- cubic Li₃Pb (space group Fm3̄m), at a pressure of 3 GPa: LDA lowest optical phonon at the zone centre (negative if imaginary) 234.1 cm⁻¹
- orthorhombic K₂ZnSe₂ (space group Ibam), at the lattice parameters of K₂ZnTe₂: PBEsol lowest optical phonon at the zone centre (negative if imaginary) 40.71 cm⁻¹
- CdI2-type vanadium(II) iodide, uniaxial strain ∥ [11̄00]: +3%, transverse dimensions constant: rVV10 lowest optical phonon at the zone centre (negative if imaginary) 84.50 cm⁻¹
- tetragonal BaPtZn₂Si (space group I4mm): PET-OMat-S (machine-learned potential) lowest optical phonon at the zone centre (negative if imaginary) 82.92 cm⁻¹